DFT results

We ran DFT-PBEsol on Cd3HgSe4 (No. 215) and found that its conventional cell volume is 227.2 Å³ and its number of formula units Z is 1.

We ran r2SCAN+rVV10 on rock-salt strontium monotelluride and found that its conventional cell volume (Z = 4) is 296.2 Å³.

We ran DFT-PBEsol on K3B2Nb3O12 (No. 189) and found that its conventional cell volume is 262.1 Å³ and its number of formula units Z is 1.

We ran DFT-PBEsol on MoRu4Al3 (No. 123) and found that its conventional cell volume (8 atoms) is 108.1 Å³ and its volume per atom is 13.51 Å³.

When thortveitite-type indium pyrosilicate is calculated with DFT-HSE06, the conventional cell volume is 263.5 Å³, the number of atoms in the cell is 22 and the volume per atom is 11.98 Å³.

We ran rev-vdW-DF2 on 1T-TaS2 (P-3m1) and found that its conventional cell volume is 57.27 Å³, its number of atoms in the cell is 3 and its volume per atom is 19.09 Å³.

We ran DFT-PBEsol on Ni5Al6 (No. 71) and found that its conventional cell volume is 274.7 Å³ and its number of formula units Z is 2.

We ran PET-MAD-S 1.6 (machine-learned potential) on NaZnP (No. 187) and found that its conventional cell volume is 60.72 Å³ and its number of atoms in the cell is 3.

We ran r2SCAN+rVV10 on NaLi2Ga9Sn3P12 (P3m1) and found that its conventional cell volume (Z = 1) is 577.0 Å³ and its volume per atom is 21.37 Å³.

When La4Sn (No. 87) is calculated with r2SCAN+rVV10, the conventional cell volume is 323.4 Å³, the number of atoms in the cell is 10 and the volume per atom is 32.34 Å³.

We ran MACE-MPA-0 (machine-learned potential) on KNaCdO2 (No. 12) and found that its conventional cell volume (Z = 4) is 360.3 Å³ and its volume per atom is 18.01 Å³.

When Nb2OF5 (No. 139) is calculated with DFT-r2SCAN, the conventional cell volume (Z = 2) is 270.7 Å³.

When Ti3Se2Te4 (No. 164) is calculated with rVV10, the conventional cell volume is 233.8 Å³, the number of formula units Z is 1 and the volume per atom is 25.98 Å³.

When SiTeH2 (No. 8) is calculated with optB88-vdW, the conventional cell volume (8 atoms) is 190.2 Å³ and the volume per atom is 23.78 Å³.

When Ta2CuCS2 (P3m1) is calculated with TM, the conventional cell volume (6 atoms) is 86.28 Å³ and the volume per atom is 14.38 Å³.

We ran DFT-PBE on MgZn3S2Se2 (No. 156) and found that its conventional cell volume is 181.1 Å³, its number of formula units Z is 1 and its volume per atom is 22.64 Å³.

When SrTl (Pm-3m) is calculated with DFT-PBE, the conventional cell volume is 69.92 Å³ and the number of atoms in the cell is 2.

When MnAu2 (No. 139) is calculated with DFT-HSE06, the conventional cell volume is 102.9 Å³, the number of atoms in the cell is 6 and the volume per atom is 17.14 Å³.

When TaPO5 (No. 15) is calculated with LAK, the conventional cell volume (Z = 4) is 352.7 Å³.

We ran DFT-r2SCAN on Ba2Ir2As2N (P-1) and found that its conventional cell volume (Z = 1) is 157.8 Å³.

We ran PET-MAD-S 1.6+D3(BJ) (machine-learned potential) on KAsHf2O6 (Amm2) and found that its conventional cell volume (20 atoms) is 275.5 Å³ and its volume per atom is 13.78 Å³.

We ran MACE-MPA-0 (machine-learned potential) on CaIrNiP2 (I-4m2) and found that its conventional cell volume (Z = 2) is 152.9 Å³ and its volume per atom is 15.29 Å³.

When tetragonal zirconium(II) hydride is calculated with DFT-PBEsol, the conventional cell volume is 53.58 Å³, the number of atoms in the cell is 6 and the volume per atom is 8.930 Å³.

When CsSnICl2 (No. 123) is calculated with DFT-PBEsol, the conventional cell volume (Z = 1) is 190.3 Å³.

When KAl(CO3)2 (R-3c) is calculated with DFT-r2SCAN, the conventional cell volume (hexagonal axes, 60 atoms) is 682.8 Å³.

When Li3PSe4 (Pmn21) is calculated with DFT-PBEsol, the conventional cell volume (Z = 2) is 361.6 Å³ and the volume per atom is 22.60 Å³.

When Ag8BAs7Se16 (No. 2) is calculated with r2SCANh, the conventional cell volume is 744.6 Å³ and the number of atoms in the cell is 32.

When Zr3MnOs2 (No. 164) is calculated with DFT-r2SCAN, the conventional cell volume is 107.5 Å³, the number of formula units Z is 1 and the volume per atom is 17.91 Å³.

We ran r2SCAN+rVV10 on HgSe2·2NH3 (No. 2) and found that its conventional cell volume (Z = 1) is 144.7 Å³ and its volume per atom is 13.15 Å³.

We ran DFT-r2SCAN on Mn4RhS8 (No. 12) and found that its conventional cell volume is 456.0 Å³ and its number of formula units Z is 2.

When NiPd2Zn (No. 225) is calculated with DFT-r2SCAN, the conventional cell volume is 215.0 Å³, the number of formula units Z is 4 and the volume per atom is 13.44 Å³.

When Sb6TeSe3 (No. 6) is calculated with DFT-PBEsol, the conventional cell volume is 279.9 Å³ and the number of formula units Z is 1.